Calculated properties

| Crystal | Symmetry | Case | Method | Remark | Result |
|---|---|---|---|---|---|
| amorphous Ge26Se52Te22 | - | - | r²SCAN+rVV10 | a learned potential made the glass; this method failed its lab check; its conductivities tend to be low | 100 K thermal conductivity by the Allen-Feldman (AF) method 0.114 W/(m K); 150 K thermal conductivity by the Allen-Feldman (AF) method 0.120 W/(m K); 200 K thermal conductivity by the Allen-Feldman (AF) method 0.123 W/(m K); 250 K thermal conductivity by the Allen-Feldman (AF) method 0.125 W/(m K); 400 K thermal conductivity by the Allen-Feldman (AF) method 0.127 W/(m K); 500 K thermal conductivity by the Allen-Feldman (AF) method 0.127 W/(m K) |
| Fr2RbYBr6 | Fm-3m, No. 225 | - | r²SCAN+rVV10 shifted to the HSE06 gap | - | optical absorption edge at 10 μm⁻¹ (direct transitions only) 5.74 eV; direct contribution to the absorption coefficient at 589 nm 0.00 per μm; ideal solar conversion efficiency of a 0.5 micron thick PV cell without phonon-assisted absorption 0.0 % |
| Ga2BiAs | R3m, No. 160 | - | r²SCAN+rVV10 | - | modulus of the arsenic nuclear quadrupole coupling e²Qq/h 32.7 MHz; highest NQR transition frequency for As 16.4 MHz |
| Sc4Mg3Zn | P4/mmm, No. 123 | - | r²SCAN | - | elastic stiffness constant C11 82.6 GPa; elastic stiffness constant C12 43.2 GPa; elastic stiffness constant C13 49.8 GPa; elastic stiffness constant C33 61.9 GPa; elastic stiffness constant C44 63.2 GPa; elastic stiffness constant C66 50.0 GPa |
| CaSnCl4 | C2/m, No. 12 | with the lattice vectors of CaSnBr4 | HSE06 | - | electron effective mass m* 0.97 mₑ |
| chalcopyrite ZnGeP2 | I-42d, No. 122 | C_P, at the defect's most favorable μ limit | r²SCAN with HSE06 band edges | - | defect formation energy of the 0 charge state for E_F at the valence band edge 2.69 eV; defect formation energy of the -1 charge state for E_F at the valence band edge 2.72 eV |
| La3YO6 | R-3 | holes | r²SCAN + SOC | The holes are so heavy that they may hop rather than move in bands, which the calculation assumes | thermopower S with 1e+18 carriers/cm³ at 600 K 837 uV/K; thermopower S with 1e+19 carriers/cm³ at 600 K 638 uV/K; thermopower S with 1e+20 carriers/cm³ at 600 K 440 uV/K; thermopower S with 1e+21 carriers/cm³ at 600 K 241 uV/K |
| chalcopyrite LiGaTe2(1 1 0) surface | - | atoms: as cut | HSE06, as a correction to r²SCAN+rVV10 | - | surface HSE06 ionisation potential (IP) 5.45 eV; E_vac − E_C (HSE06) 3.03 eV |
| ZrNb3Fe8 | R3m, No. 160 | - | r²SCAN | - | logarithmic volume derivative of the magnetic moment 1.20; bulk modulus of elasticity 165 GPa |
| La6GaSn | P4/mmm | - | r²SCAN | - | magnetization 0.052 T; DOS spin polarization at E_F 2 % |
| Sr2HgSn | P4/mmm | P4/mmm order with 67% unlike pairs | RPA@r²SCAN | - | energy per atom referenced to the Fm-3m atomic arrangement 70.17 meV atom⁻¹ |
| CsNaF3 | C2/m | - | HSE06 | - | calculated direct band gap 2.64 eV; calculated band gap including spin-orbit coupling 2.58 eV |
| ScHf2NiCu2Al3 | Amm2, No. 38 | - | r²SCAN | - | ε′(633 nm) 0.55; imaginary part of the dielectric function at 633 nm 19 |
| Sr5GeSb2 | Pnma, No. 62 | - | r²SCAN+rVV10 | - | ΔE_hull 0.0 meV atom⁻¹; atomisation energy per atom 3.49 eV per atom; mass density 4.41 g/cc; spin-orbit-corrected formation energy per atom -1.064 eV per atom |
| Pd2Au | I4/mmm, No. 139 | - | HSEsol | - | near-Fermi-level density of states (DOS, window half-width ≈ 0.4 eV) 0.695 states/eV per atom |
| Al0.53La0.38Zr0.09Ox glass | - | - | r²SCAN+rVV10 | a learned potential made the glass; this method failed its lab check; its conductivities tend to be low | thermal conductivity (Allen-Feldman, 300 K) 0.834 W/(m K); coefficient of thermal diffusivity at 300 K 0.375 mm²/s |
| GdSeF | P4/nmm, No. 129 | - | r²SCAN | - | ΔE_hull 0.0 meV atom⁻¹; atomisation energy per atom 5.63 eV per atom; mass density 7.71 g/cc |
| Ba3SrTa2O9(01-11) surface | P-3m1, No. 164 | top layer half a plane of BaO, then Ba | r²SCAN | - | perpendicular relaxation of the outermost oxygen atoms away from the slab's central plane -0.20 Å; perpendicular relaxation of the outermost barium atoms away from the slab's central plane -0.29 Å |
| Eu2IBr3 | P63mc, No. 186 | - | r²SCAN+rVV10 | - | spin splitting between the valence band edges 3.03 eV; energy of the other spin channel's band edge above the conduction band minimum 0.57 eV |
| YNbS4 | I41/a, No. 88 | - | r²SCAN | - | minimum optical phonon frequency ω_min at the Γ point (imaginary modes negative) 64.85 cm^-1 |
| Cu2FeSn3S8 | R-3m, No. 166 | 300 K | r²SCAN | - | phonon thermal conductivity along the a axis 4.1 W/(m K); κ_lat (b axis) 4.1 W/(m K); κ_L,c 2.3 W/(m K) |
| Bi2Te2Se/MoTe2 van der Waals heterostructure | - | - | r²SCAN+rVV10 with HSE06 band edges | unreliable, as it has next to no gap | barrier height for electrons going from MoTe2 to Bi2Te2Se -1.20 eV |
| Cu2MgSiSeS3 | Pmn21 | - | r²SCAN | - | mass density 3.79 g/cc; energy relative to competing phases 12 meV atom⁻¹; atomisation energy per atom 3.99 eV per atom |
| Y2AuGe | Amm2, No. 38 | - | r²SCAN | - | Y 4d electron count per atom (filled states) 2.0; band center ε_4d − E_F of occupied Y states -2.40 eV; Au 5d electron count per atom (filled states) 9.5; band center ε_5d − E_F of occupied Au states -5.25 eV; Ge 4s electron count per atom (filled states) 1.4; band center ε_4s − E_F of occupied Ge states -8.56 eV |